Electrons in MgSnP2 [I-42d] was studied in HSE06+SOC, where its Seebeck coefficient (1e+18 cm⁻³ doping, 600 K) equals -402 μV K⁻¹, its Seebeck coefficient (1e+19 cm⁻³ doping, 600 K) equals -234 μV K⁻¹, its Seebeck coefficient (1e+20 cm⁻³ doping, 600 K) equals -175 μV K⁻¹ and its Seebeck coefficient (1e+21 cm⁻³ doping, 600 K) equals -110 μV K⁻¹.
Conduction electrons in monoclinic Bi4V2O11 [Cm, No. 8] was studied in r2SCAN+SOC, where its Seebeck coefficient (1e+18 cm⁻³ doping, 600 K) equals -676 μV K⁻¹, its Seebeck coefficient (1e+19 cm⁻³ doping, 600 K) equals -479 μV K⁻¹, its Seebeck coefficient (1e+20 cm⁻³ doping, 600 K) equals -286 μV K⁻¹ and its Seebeck coefficient (1e+21 cm⁻³ doping, 600 K) equals -120 μV K⁻¹.
Within r2SCAN+SOC, electrons in Pd2GeO6 [C2/m] is found to have a Seebeck coefficient (1e+18 cm⁻³ doping, 600 K) of -637 μV K⁻¹, a Seebeck coefficient (1e+19 cm⁻³ doping, 600 K) of -440 μV K⁻¹, a Seebeck coefficient (1e+20 cm⁻³ doping, 600 K) of -256 μV K⁻¹ and a Seebeck coefficient (1e+21 cm⁻³ doping, 600 K) of -127 μV K⁻¹.
Within r2SCAN+SOC, holes in Tl2TeCl6 [Fm-3m] is found to have a Seebeck coefficient (1e+18 cm⁻³ doping, 600 K) of 778 μV K⁻¹, a Seebeck coefficient (1e+19 cm⁻³ doping, 600 K) of 579 μV K⁻¹, a Seebeck coefficient (1e+20 cm⁻³ doping, 600 K) of 380 μV K⁻¹ and a Seebeck coefficient (1e+21 cm⁻³ doping, 600 K) of 176 μV K⁻¹.
Conduction electrons in half-Heusler HoNiSb was studied in HSE06, where its Seebeck coefficient (1e+18 cm⁻³ doping, 600 K) equals -69 μV K⁻¹, its Seebeck coefficient (1e+19 cm⁻³ doping, 600 K) equals -422 μV K⁻¹, its Seebeck coefficient (1e+20 cm⁻³ doping, 600 K) equals -263 μV K⁻¹ and its Seebeck coefficient (1e+21 cm⁻³ doping, 600 K) equals -90 μV K⁻¹.
Conduction electrons in parakeldyshite (Na2ZrSi2O7) [P-1, No. 2] was studied in HSE06+SOC, where its Seebeck coefficient (1e+18 cm⁻³ doping, 600 K) equals -531 μV K⁻¹, its Seebeck coefficient (1e+19 cm⁻³ doping, 600 K) equals -335 μV K⁻¹, its Seebeck coefficient (1e+20 cm⁻³ doping, 600 K) equals -156 μV K⁻¹ and its Seebeck coefficient (1e+21 cm⁻³ doping, 600 K) equals -41 μV K⁻¹.
Hole-type charge carriers in hexagonal BaZnSi [P63/mmc, No. 194] was studied in HSE06+SOC, where its Seebeck coefficient (1e+19 cm⁻³ doping, 600 K) equals 0 μV K⁻¹ and its Seebeck coefficient (1e+21 cm⁻³ doping, 600 K) equals 12 μV K⁻¹.
Within HSE06+SOC, conduction electrons in Zn2SiO4 phase II is found to have a Seebeck coefficient (1e+18 cm⁻³ doping, 600 K) of -454 μV K⁻¹, a Seebeck coefficient (1e+19 cm⁻³ doping, 600 K) of -260 μV K⁻¹ and a Seebeck coefficient (1e+20 cm⁻³ doping, 600 K) of -97 μV K⁻¹.
Conduction electrons in tetragonal ordered Hg0.5Zn0.5Se [I-42d, No. 122] was studied in HSE06+SOC, where its Seebeck coefficient (1e+18 cm⁻³ doping, 600 K) equals -270 μV K⁻¹ and its Seebeck coefficient (1e+19 cm⁻³ doping, 600 K) equals -110 μV K⁻¹.
Within r2SCAN+SOC, electrons in GeSbTe3 [R-3] (remark: The undoped crystal's own electrons and holes change the coefficient by 10 μV/K or more up to 10¹⁸ per cm³ at 600 K and up to 10¹⁹ at 900 K, and the second set's often at heavier doping and lower temperature too. Those values hang on the gap, and on giving electrons and holes the same relaxation time. r2SCAN usually makes a gap too narrow. HSE06 gives these bands a gap of 0.34 eV) is found to have a Seebeck coefficient (1e+18 cm⁻³ doping, 600 K) of -154 μV K⁻¹, a Seebeck coefficient (1e+19 cm⁻³ doping, 600 K) of -190 μV K⁻¹, a Seebeck coefficient (1e+20 cm⁻³ doping, 600 K) of -164 μV K⁻¹ and a Seebeck coefficient (1e+21 cm⁻³ doping, 600 K) of -76 μV K⁻¹.
Holes in CaCN2 [R-3m] was studied in HSE06+SOC, where its Seebeck coefficient (1e+18 cm⁻³ doping, 600 K) equals 667 μV K⁻¹, its Seebeck coefficient (1e+19 cm⁻³ doping, 600 K) equals 470 μV K⁻¹, its Seebeck coefficient (1e+20 cm⁻³ doping, 600 K) equals 276 μV K⁻¹ and its Seebeck coefficient (1e+21 cm⁻³ doping, 600 K) equals 111 μV K⁻¹.
Within HSE06+SOC, electrons in ScSbSe3 [R3m] is found to have a Seebeck coefficient (1e+18 cm⁻³ doping, 600 K) of -516 μV K⁻¹, a Seebeck coefficient (1e+19 cm⁻³ doping, 600 K) of -321 μV K⁻¹, a Seebeck coefficient (1e+20 cm⁻³ doping, 600 K) of -154 μV K⁻¹ and a Seebeck coefficient (1e+21 cm⁻³ doping, 600 K) of -92 μV K⁻¹.
Hole-type charge carriers in rhombohedral Sc6MoO12 [R-3, No. 148] was studied in r2SCAN+SOC, where its Seebeck coefficient (1e+18 cm⁻³ doping, 600 K) equals 793 μV K⁻¹, its Seebeck coefficient (1e+19 cm⁻³ doping, 600 K) equals 595 μV K⁻¹, its Seebeck coefficient (1e+20 cm⁻³ doping, 600 K) equals 397 μV K⁻¹ and its Seebeck coefficient (1e+21 cm⁻³ doping, 600 K) equals 205 μV K⁻¹.
Hole-type charge carriers in chalcopyrite ZnGeSb2 was studied in r2SCAN+SOC (remark: The undoped crystal's own electrons and holes change the coefficient by 10 μV/K or more up to 10¹⁸ per cm³ at 300 K, up to 10¹⁹ at 600 K and up to 10²⁰ at 900 K, and the second set's often at heavier doping and lower temperature too. Those values, of which some even have their sign reversed, hang on the gap, and on giving electrons and holes the same relaxation time. r2SCAN usually makes a gap too narrow. HSE06 gives these bands a gap of 0.47 eV), where its Seebeck coefficient (1e+18 cm⁻³ doping, 600 K) equals -81 μV K⁻¹, its Seebeck coefficient (1e+19 cm⁻³ doping, 600 K) equals 119 μV K⁻¹ and its Seebeck coefficient (1e+20 cm⁻³ doping, 600 K) equals 121 μV K⁻¹.
Conduction electrons in monoclinic MgAl2Te2Se2 [C2, No. 5] was studied in r2SCAN+SOC, where its Seebeck coefficient (1e+18 cm⁻³ doping, 600 K) equals -456 μV K⁻¹, its Seebeck coefficient (1e+19 cm⁻³ doping, 600 K) equals -263 μV K⁻¹ and its Seebeck coefficient (1e+20 cm⁻³ doping, 600 K) equals -110 μV K⁻¹.
Hole-type charge carriers in Gd2S3-type Y2O3 [Pnma, No. 62] was studied in r2SCAN+SOC, where its Seebeck coefficient (1e+18 cm⁻³ doping, 600 K) equals 815 μV K⁻¹, its Seebeck coefficient (1e+19 cm⁻³ doping, 600 K) equals 616 μV K⁻¹, its Seebeck coefficient (1e+20 cm⁻³ doping, 600 K) equals 418 μV K⁻¹ and its Seebeck coefficient (1e+21 cm⁻³ doping, 600 K) equals 221 μV K⁻¹.
Hole-type charge carriers in orthorhombic Ba2Ta2O7 [Cmcm, No. 63] was studied in r2SCAN+SOC, where its Seebeck coefficient (1e+18 cm⁻³ doping, 600 K) equals 778 μV K⁻¹, its Seebeck coefficient (1e+19 cm⁻³ doping, 600 K) equals 580 μV K⁻¹, its Seebeck coefficient (1e+20 cm⁻³ doping, 600 K) equals 383 μV K⁻¹ and its Seebeck coefficient (1e+21 cm⁻³ doping, 600 K) equals 200 μV K⁻¹.
Within HSE06+SOC, conduction electrons in monoclinic Na2MgSi5O12 [P2/c, No. 13] is found to have a Seebeck coefficient (1e+18 cm⁻³ doping, 600 K) of -476 μV K⁻¹, a Seebeck coefficient (1e+19 cm⁻³ doping, 600 K) of -281 μV K⁻¹ and a Seebeck coefficient (1e+20 cm⁻³ doping, 600 K) of -111 μV K⁻¹.
Within HSE06+SOC, conduction electrons in rhombohedral K3MnCrO8 [R3m, No. 160] (remark: The electrons are so heavy that they may hop rather than move in bands, which the calculation assumes) is found to have a Seebeck coefficient (1e+18 cm⁻³ doping, 600 K) of -854 μV K⁻¹, a Seebeck coefficient (1e+19 cm⁻³ doping, 600 K) of -656 μV K⁻¹, a Seebeck coefficient (1e+20 cm⁻³ doping, 600 K) of -457 μV K⁻¹ and a Seebeck coefficient (1e+21 cm⁻³ doping, 600 K) of -256 μV K⁻¹.
Holes in C10H16Li4N2O10 [P-1] was studied in HSE06+SOC (remark: The holes are so heavy that they may hop rather than move in bands, which the calculation assumes), where its Seebeck coefficient (1e+18 cm⁻³ doping, 600 K) equals 783 μV K⁻¹, its Seebeck coefficient (1e+19 cm⁻³ doping, 600 K) equals 584 μV K⁻¹, its Seebeck coefficient (1e+20 cm⁻³ doping, 600 K) equals 386 μV K⁻¹ and its Seebeck coefficient (1e+21 cm⁻³ doping, 600 K) equals 185 μV K⁻¹.
Within HSE06+SOC, electrons in RbSb2Se4 [P-1] is found to have a Seebeck coefficient (1e+18 cm⁻³ doping, 600 K) of -619 μV K⁻¹, a Seebeck coefficient (1e+19 cm⁻³ doping, 600 K) of -421 μV K⁻¹, a Seebeck coefficient (1e+20 cm⁻³ doping, 600 K) of -232 μV K⁻¹ and a Seebeck coefficient (1e+21 cm⁻³ doping, 600 K) of -91 μV K⁻¹.
Hole-type charge carriers in D024 HfPt3 [P63/mmc, No. 194] was studied in r2SCAN+SOC (remark: The undoped crystal's own electrons and holes change the coefficient by 10 μV/K or more up to 10²⁰ per cm³ at 300 K, up to 10²¹ at 600 K and up to 10²¹ at 900 K, and the second set's often at heavier doping and lower temperature too. Those values, of which some even have their sign reversed, hang on the overlap, and on giving electrons and holes the same relaxation time. HSE06 gives these bands no gap), where its Seebeck coefficient (1e+18 cm⁻³ doping, 600 K) equals -10 μV K⁻¹, its Seebeck coefficient (1e+19 cm⁻³ doping, 600 K) equals -10 μV K⁻¹, its Seebeck coefficient (1e+20 cm⁻³ doping, 600 K) equals -8 μV K⁻¹ and its Seebeck coefficient (1e+21 cm⁻³ doping, 600 K) equals 31 μV K⁻¹.
Within HSE06+SOC, holes in Ca5P3F [P63/mcm] is found to have a Seebeck coefficient (1e+18 cm⁻³ doping, 600 K) of 402 μV K⁻¹, a Seebeck coefficient (1e+19 cm⁻³ doping, 600 K) of 213 μV K⁻¹ and a Seebeck coefficient (1e+20 cm⁻³ doping, 600 K) of 73 μV K⁻¹.
Within r2SCAN+SOC, conduction electrons in tetragonal Ba3Hf2Se7 [I4/mmm, No. 139] (remark: The undoped crystal's own electrons and holes change the coefficient by 10 μV/K or more up to 10¹⁸ per cm³ at 600 K and up to 10¹⁹ at 900 K, and the second set's often at heavier doping and lower temperature too. Those values hang on the gap, and on giving electrons and holes the same relaxation time. r2SCAN usually makes a gap too narrow. HSE06 gives these bands a gap of 0.94 eV) is found to have a Seebeck coefficient (1e+18 cm⁻³ doping, 600 K) of -483 μV K⁻¹, a Seebeck coefficient (1e+19 cm⁻³ doping, 600 K) of -299 μV K⁻¹ and a Seebeck coefficient (1e+20 cm⁻³ doping, 600 K) of -119 μV K⁻¹.
Conduction electrons in tetragonal ReGaSi [P4/nmm, No. 129] was studied in HSE06+SOC, where its Seebeck coefficient (1e+18 cm⁻³ doping, 600 K) equals -584 μV K⁻¹, its Seebeck coefficient (1e+19 cm⁻³ doping, 600 K) equals -437 μV K⁻¹, its Seebeck coefficient (1e+20 cm⁻³ doping, 600 K) equals -247 μV K⁻¹ and its Seebeck coefficient (1e+21 cm⁻³ doping, 600 K) equals -95 μV K⁻¹.
Conduction electrons in orthorhombic MgCdTeSe [I212121, No. 24] was studied in HSE06+SOC, where its Seebeck coefficient (1e+18 cm⁻³ doping, 600 K) equals -361 μV K⁻¹, its Seebeck coefficient (1e+19 cm⁻³ doping, 600 K) equals -176 μV K⁻¹ and its Seebeck coefficient (1e+20 cm⁻³ doping, 600 K) equals -56 μV K⁻¹.
Within HSE06+SOC, hole-type charge carriers in monoclinic La2SiO5 [C2/c, No. 15] (remark: The holes are so heavy that they may hop rather than move in bands, which the calculation assumes) is found to have a Seebeck coefficient (1e+18 cm⁻³ doping, 600 K) of 790 μV K⁻¹, a Seebeck coefficient (1e+19 cm⁻³ doping, 600 K) of 592 μV K⁻¹, a Seebeck coefficient (1e+20 cm⁻³ doping, 600 K) of 394 μV K⁻¹ and a Seebeck coefficient (1e+21 cm⁻³ doping, 600 K) of 201 μV K⁻¹.
Conduction electrons in rhombohedral BiScTe3 [R3m, No. 160] was studied in HSE06+SOC, where its Seebeck coefficient (1e+19 cm⁻³ doping, 600 K) equals -81 μV K⁻¹ and its Seebeck coefficient (1e+20 cm⁻³ doping, 600 K) equals -100 μV K⁻¹.
Within r2SCAN+SOC, electrons in SrAg2Si2 [I4/mmm] (remark: The undoped crystal's own electrons and holes change the coefficient by 10 μV/K or more up to 10²¹ per cm³ at 300 K, up to 10²¹ at 600 K and up to 10²¹ at 900 K, and the second set's often at heavier doping and lower temperature too. Those values, of which some even have their sign reversed, hang on the overlap, and on giving electrons and holes the same relaxation time. r2SCAN can close a real gap) is found to have a Seebeck coefficient (1e+18 cm⁻³ doping, 600 K) of 0 μV K⁻¹, a Seebeck coefficient (1e+19 cm⁻³ doping, 600 K) of 0 μV K⁻¹, a Seebeck coefficient (1e+20 cm⁻³ doping, 600 K) of 0 μV K⁻¹ and a Seebeck coefficient (1e+21 cm⁻³ doping, 600 K) of 1 μV K⁻¹.
Electrons in Be2SeS [P-4m2] was studied in r2SCAN+SOC, where its Seebeck coefficient (1e+18 cm⁻³ doping, 600 K) equals -456 μV K⁻¹, its Seebeck coefficient (1e+19 cm⁻³ doping, 600 K) equals -264 μV K⁻¹ and its Seebeck coefficient (1e+20 cm⁻³ doping, 600 K) equals -114 μV K⁻¹.
Within r2SCAN+SOC, hole-type charge carriers in B32 NaIn (remark: The undoped crystal's own electrons and holes change the coefficient by 10 μV/K or more up to 10²¹ per cm³ at 300 K, up to 10²¹ at 600 K and up to 10²¹ at 900 K, and the second set's often at heavier doping and lower temperature too. Those values, of which some even have their sign reversed, hang on the overlap, and on giving electrons and holes the same relaxation time. r2SCAN can close a real gap. HSE06 gives these bands no gap) is found to have a Seebeck coefficient (1e+18 cm⁻³ doping, 600 K) of -24 μV K⁻¹, a Seebeck coefficient (1e+19 cm⁻³ doping, 600 K) of -24 μV K⁻¹, a Seebeck coefficient (1e+20 cm⁻³ doping, 600 K) of -22 μV K⁻¹ and a Seebeck coefficient (1e+21 cm⁻³ doping, 600 K) of 11 μV K⁻¹.
Hole-type charge carriers in antifluorite Mg2Si was studied in HSE06+SOC, where its Seebeck coefficient (1e+18 cm⁻³ doping, 600 K) equals 480 μV K⁻¹, its Seebeck coefficient (1e+19 cm⁻³ doping, 600 K) equals 444 μV K⁻¹, its Seebeck coefficient (1e+20 cm⁻³ doping, 600 K) equals 252 μV K⁻¹ and its Seebeck coefficient (1e+21 cm⁻³ doping, 600 K) equals 88 μV K⁻¹.